Compound; Symmetry; Case; Method; Remark; Result
C20H15BrO3S; P2_1; -; r2SCAN+rVV10 shifted to the HSE06 gap; -; "direct optical absorption onset E_onset at 1 μm⁻¹ 3.86 eV; computed absorption onset energy minus bandgap 0.01 eV; direct optical absorption onset E_onset at 10 μm⁻¹ 3.93 eV; direct contribution to the absorption coefficient at 589 nm 0.00 per μm; maximum theoretical PV efficiency for a 0.5-micrometer-thick absorber (direct absorption only) 0.1 %"
Sr3 Zn2; R-3c; -; DFT (r2SCAN); -; volume 37.8 Å³/atom
Ag1 Sc1 Se3 Sr1; P2_1/m; -; DFT (r2SCAN); -; "average QTAIM atomic volume of Ag 19.0 Å³; average QTAIM atomic volume of Sr 19.4 Å³; average QTAIM atomic volume of Sc 11.0 Å³; average QTAIM atomic volume of Se 32.5 Å³"
Bi1 F1 O3 Te1; P2_1/m; -; DFT (r2SCAN); "has imaginary modes; without LO-TO splitting"; highest Γ-point phonon frequency 802 cm-1
ZnInGaTe2Se2; C2; -; r2SCAN and r2SCAN+rVV10; -; "highest linear electro-optical (Pockels) coefficient 5.90 pm/V; largest EO figure of merit n³r 129 pm/V; largest n³r divided by the dielectric constant along the field 12.0 pm/V"
Ba4 La1 O12 Zr3; Im-3m; -; hybrid DFT (HSE06); -; size of the largest magnetic moment inside any oxygen atomic sphere 0.13 Bohr magnetons
Rb2SrPuO6; Fm-3m; -; r2SCAN shifted to the HSE06 gap; -; "long-wavelength refractive index 2.00; high-frequency dielectric constant 3.98; optical constant n at 589 nm 2.09; direct optical absorption onset E_onset at 1 μm⁻¹ 3.60 eV; computed absorption onset energy minus bandgap 1.07 eV; direct optical absorption onset E_onset at 10 μm⁻¹ 3.65 eV"
Ag2GaNbO2(AsO4)2; Pna21; -; r2SCAN+rVV10; -; "shear modulus 38 GPa; Young's modulus 95 GPa"
Ag2 As1 Mn2 S6; C2/c; -; DFT (r2SCAN); -; computed electronic band gap 0.00 eV
BaHfSb2; C2/m; -; DFT (r2SCAN); -; "density of electronic states g(E) within roughly 0.4 eV on either side of the Fermi level 0.200 states/eV per atom; ω_max(Γ) of the simulation cell 143.9 cm-1"
Cu2 Mg1 Ti1; P4/mmm; -; DFT (PBEsol); -; frequency of the lowest Γ-point optical mode (negative values denote imaginary frequencies) 141.3 cm-1
glassy (ZnO)0.75(Ga2O3)0.25; -; -; r2SCAN+rVV10; a learned potential made the glass; specific mass 5.31 g/cm³
monoclinic ZrO2; P2_1/c; O–Ge defect pair (O_{i}–Ge_{Zr}); hybrid DFT (HSE06); -; "trap level Et − Ev (+/2+) 0.89 eV; trap depth Ec − Et (+/2+) 4.32 eV; trap level Et − Ev (0/+) 1.13 eV; trap depth Ec − Et (0/+) 4.08 eV; trap level Et − Ev (2−/0) 2.52 eV; trap depth Ec − Et (2−/0) 2.69 eV"
Ta(110) on Ta-ended Ta2N(0001); -; -; r2SCAN+rVV10; -; "work of interfacial separation per unit area 5.89 J/m²; adhesion energy Wad (capped at twice the metal's surface energy) 5.72 J/m²; contact angle 0 deg; metal–substrate distance 2.35 Å"
Bi2 Hf2 Pd1 Ru1; I-42d; Hf vacancy defect, in the growth environment that most promotes this defect; r2SCAN with HSE06 band edges; further charges may be stable; defect formation energy ΔHD,q (q = -4, EF = EV) 3.85 eV
Cu5 Mg4 Zn1; P4/mmm; -; DFT (r2SCAN); -; "optical absorption per unit volume of a small spherical particle in water between 400 and 700 nm 14 μm²/μm³; optical absorption per unit volume of a small spherical particle in water between 700 and 1350 nm 3.0 μm²/μm³"
MnFe4Co2Pt; I4/mmm; on the lattice of MnFe4Co2Ni; PBEsol+DMFT; -; "highest long-lived on-site d-electron moment in the paramagnetic (PM) phase 2.434 Bohr magnetons; largest instantaneous d-shell magnetic moment 2.964 Bohr magnetons"
Au4 Ba3 Ge4; Immm; -; DFT (r2SCAN); -; magnetic moment 0.00 μB/atom
Au2 Pd1 Zn1; I4/mmm; -; DFT (r2SCAN); -; "ε″ (interband, 3 eV) 8.8; ε″ (interband, 5 eV) 5.3"
Ga1 In2 Mg1; P4/mmm; -; DFT (r2SCAN); -; "absolute value of the nuclear quadrupole coupling constant of indium 66.3 MHz; frequency of the uppermost In NQR line 10.7 MHz; Vzz at the Ga nucleus 2.05 ×10²¹ V/m²; Ga-site field-gradient asymmetry parameter 0.00; absolute value of the nuclear quadrupole coupling constant of gallium 8.49 MHz; frequency of the uppermost Ga NQR line 4.25 MHz"
Ag1 Ba1 F5; C2/c; -; DFT (r2SCAN); -; "mean Bader charge on silver atoms 1.51 e; mean Bader charge on barium atoms 1.76 e; mean Bader charge on fluorine atoms -0.65 e"
Ag9ZnIn2; P4/mmm; -; DFT (r2SCAN); -; "real part of the dielectric function at 633 nm -21; imaginary relative permittivity (2nk) at 633 nm 7.5"
Au(111)/SrH2(100) stack; -; -; r2SCAN+rVV10; this method failed a lab check: work of separation; interface separation energy 1.33 J/m²
Sn5SSe5Te4; P3m1; -2% biaxial strain in the (0001) plane; r2SCAN+D3(BJ); -; out-of-plane strain normal to (0001) 1.754 %